Crystal & Space group & System & Theory & Result \\
\hline
Tl2GaTiBr6 (thallium gallium titanium bromide) & P-1 & - & r2SCAN+U+rVV10 & me* 3.40 m_0 \\
GaAlTe3 (gallium aluminum telluride) & Cc & (010) slab, 6.3 Å thin film & hybrid DFT (HSE06) & surface ionization potential 5.58 eV \\
Cu2HgSnTeS3 & Cm & - & DFT (r2SCAN) & DOS at EF with SOC 0.002 per eV per atom \\
Li3Te2 (lithium telluride) & P4mm & - & DFT-PBEsol & ΔHf -0.72 eV/atom \\
In3AsS3 & Cm & - & Boltzmann equation in r2SCAN+rVV10 & Wigner coherence term as a fraction of the total lattice thermal conductivity at 300 K (r2SCAN, Boltzmann transport) 3.13 %; ratio of largest to smallest principal lattice thermal conductivity at 300 K from the phonon Boltzmann equation at the r²SCAN level 2.91; lattice thermal conductivity along the least conductive direction at 300 K (BTE, r2SCAN) 1.25 W m⁻¹ K⁻¹; mean relative phonon linewidth at 300 K (BTE, r2SCAN) 2.40 %; directionally averaged lattice thermal conductivity κL at 300 K from the r2SCAN phonon BTE 2.40 W m⁻¹ K⁻¹; average lattice thermal conductivity at 300 K for a grain size of 20 nm (r2SCAN+rVV10) 1.13 W m⁻¹ K⁻¹ \\
Pt3CuAs8 (platinum copper arsenide) & R-3 & - & DFT (r2SCAN) & maximum ρλ over the transport axes 29.9 ×10⁻¹⁶ Ω m² \\
Zn3Ga3Sn intermetallic & P6_3/mmc & - & DFT (r2SCAN) & DOS at EF with SOC 0.33 per eV per atom \\
RbSrMgBr5 (rubidium strontium magnesium bromide) & C2/c & - & r2SCAN+rVV10 shifted to the HSE06 gap & n(0) 1.66; high-frequency dielectric constant 2.75; refractive index at a wavelength of 589 nm 1.68; optical birefringence (λ → ∞) 0.012; birefringence at 589 nm 0.013; Abbe number 37 \\